Calculated properties

Formula; Space group; Functional; Result
RuCoSr₂Si₂; No. 115; r2SCAN+rVV10; "elastic constant (C11) 142 GPa; elastic constant (C12) 33.9 GPa; elastic constant (C13) 17.4 GPa; elastic constant (C33) 27.9 GPa; elastic constant (C44) 21.6 GPa; elastic constant (C66) 66.3 GPa"
V5Mo2Al2; P-1; r²SCAN; "elastic constant (C45) -3.0 GPa; elastic constant (C46) -9.0 GPa; elastic constant (C56) 7.0 GPa"
Ga₃RuCa₃; No. 12; r²SCAN; elastic constant (C46) -1.2 GPa
Ni₃Ag₂F₈; No. 12; r2SCAN+U; "elastic constant (C44) 20.3 GPa; elastic constant (C55) 16.6 GPa; elastic constant (C66) 7.0 GPa; elastic constant (C15) 5.1 GPa; elastic constant (C25) 0.5 GPa; elastic constant (C35) 7.8 GPa"
Cd4BeTe5; I-4; r2SCAN+rVV10; "elastic constant (C11) 64.0 GPa; elastic constant (C12) 33.6 GPa; elastic constant (C13) 38.7 GPa; elastic constant (C33) 61.6 GPa; elastic constant (C44) 23.5 GPa; elastic constant (C66) 19.0 GPa"
Ti₄BiN₂S; No. 187; r²SCAN; "elastic constant (C11) 274 GPa; elastic constant (C12) 131 GPa; elastic constant (C13) 91.2 GPa; elastic constant (C33) 249 GPa; elastic constant (C44) 82.5 GPa"
RhNbTa₂; No. 40; r²SCAN; "elastic constant (C44) 165 GPa; elastic constant (C55) 82.1 GPa; elastic constant (C66) 82.2 GPa"
MgCu₂Si₄O₁₂; No. 2; r²SCAN; "elastic constant (C45) 13.1 GPa; elastic constant (C46) 5.9 GPa; elastic constant (C56) -12.0 GPa"